{"formula": "tetragonal Ti₃NbRu₃Co", "sg": "P4mm, #99", "xc": "DFT-PBEsol", "mean atomic volume [Å³/atom]": 14}
{"formula": "Ta2Nb2Ru5Co", "sg": "Cm", "xc": "DFT-PBEsol", "mean atomic volume [Å³/atom]": 15}
{"formula": "rhombohedral Al₄Cr₃Te₁₀", "sg": "R3m, #160", "xc": "r2SCAN+rVV10", "mean atomic volume [Å³/atom]": 29}
{"formula": "monoclinic ZnSiAsP", "sg": "Cc, #9", "xc": "DFT-r2SCAN", "mean atomic volume [Å³/atom]": 20}
{"formula": "rhombohedral Ta₆Al₇", "sg": "R3̄m, #166", "xc": "DFT-r2SCAN", "mean atomic volume [Å³/atom]": 16}
{"formula": "tetragonal AgMn₂InTe₄", "sg": "I4̄2m, #121", "xc": "MS0", "mean atomic volume [Å³/atom]": 32}
{"formula": "monoclinic VSeCl", "sg": "C2/m, #12", "xc": "rVV10", "mean atomic volume [Å³/atom]": 20}
{"formula": "SrTi3O7", "sg": "P21/m", "case": "+2% uniaxial strain along [100]", "xc": "rigid-ion Morse (force field)", "mean atomic volume [Å³/atom]": 13}
{"formula": "cubic ZrNbMn₄", "sg": "F4̄3m, #216", "case": "uudd state", "xc": "DFT-r2SCAN", "remark": "doubtful", "mean atomic volume [Å³/atom]": 15}
{"formula": "CdGaBiSe", "sg": "R3m", "xc": "DFT (LDA)", "mean atomic volume [Å³/atom]": 29}
{"formula": "tetragonal CaCu₂SiAs", "sg": "I4mm, #107", "xc": "DFT-PBEsol", "mean atomic volume [Å³/atom]": 16}
{"formula": "trigonal SrCd₂As₂", "sg": "P3̄m1, #164", "xc": "r2SCAN+rVV10", "mean atomic volume [Å³/atom]": 25}